{"compound": "Ca3SnF2", "space_group": "Cmcm", "system": "holes", "method": "r2SCAN with spin–orbit coupling", "remark": "The undoped crystal's own electrons and holes change the coefficient by 10 μV/K or more up to 10¹⁸ per cm³ at 900 K, and the second set's often at heavier doping and lower temperature too. Those values hang on the gap, and on giving electrons and holes the same relaxation time. r2SCAN usually makes a gap too narrow. HSE06 gives these bands a gap of 1.39 eV", "Seebeck coefficient at 600 K (doping 1e+18 per cm³) [μV/K]": 684, "Seebeck coefficient at 600 K (doping 1e+19 per cm³) [μV/K]": 486, "Seebeck coefficient at 600 K (doping 1e+20 per cm³) [μV/K]": 293, "Seebeck coefficient at 600 K (doping 1e+21 per cm³) [μV/K]": 127}
{"compound": "sulvanite-type Cu3TaTe4", "system": "electrons as charge carriers", "method": "HSE06 with spin–orbit coupling", "Seebeck coefficient at 600 K (doping 1e+18 per cm³) [μV/K]": -694, "Seebeck coefficient at 600 K (doping 1e+19 per cm³) [μV/K]": -496, "Seebeck coefficient at 600 K (doping 1e+20 per cm³) [μV/K]": -298, "Seebeck coefficient at 600 K (doping 1e+21 per cm³) [μV/K]": -110}
{"compound": "MgB2C2", "space_group": "Cmce", "system": "electrons", "method": "r2SCAN with spin–orbit coupling", "remark": "The undoped crystal's own electrons and holes change the coefficient by 10 μV/K or more up to 10¹⁸ per cm³ at 900 K, and the second set's often at heavier doping and lower temperature too. Those values hang on the gap, and on giving electrons and holes the same relaxation time. r2SCAN usually makes a gap too narrow. HSE06 gives these bands a gap of 1.85 eV", "Seebeck coefficient at 600 K (doping 1e+18 per cm³) [μV/K]": -664, "Seebeck coefficient at 600 K (doping 1e+19 per cm³) [μV/K]": -467, "Seebeck coefficient at 600 K (doping 1e+20 per cm³) [μV/K]": -277, "Seebeck coefficient at 600 K (doping 1e+21 per cm³) [μV/K]": -129}
{"compound": "BaSr2Te3", "space_group": "P-3m1, #164", "system": "holes", "method": "r2SCAN with spin–orbit coupling", "Seebeck coefficient at 600 K (doping 1e+18 per cm³) [μV/K]": 561, "Seebeck coefficient at 600 K (doping 1e+19 per cm³) [μV/K]": 364, "Seebeck coefficient at 600 K (doping 1e+20 per cm³) [μV/K]": 178}